| Compound | Symmetry | Theory | Unit cell volume [Å³] | Number of formula units Z |
|---|---|---|---|---|
| Au2 Mg1 Sc3 | P4/mmm | PBEsol | 120.2 | 1 |